Crystal; Symmetry; Method; Shear modulus μ [GPa]; Young modulus [GPa]; Transverse contraction ratio; Density [g cm⁻³]; Inverse volume compressibility [GPa]; Universal anisotropy factor A_U
NbRuTa6; I4/mmm; DFT-r2SCAN; 72.7; 196; 0.35; 15.4; 216; 0.05